Calculated properties

Formula & Space group & Theory & DOS(E_F) [per eV per atom] \\
\hline
Ag3 Ba2 Ca1 Sn4 & P4̄m2, #115 & r2SCAN meta-GGA & 0.61 \\
Ca3Y5Se8 & R-3m & r2SCAN meta-GGA & 0.33 \\
Co1 Hf1 Y2 & Pnma, #62 & r2SCAN meta-GGA & 1.06 \\
Ag2 Ba2 Br1 & R3̄m, #166 & r2SCAN+rVV10 & 0.70 \\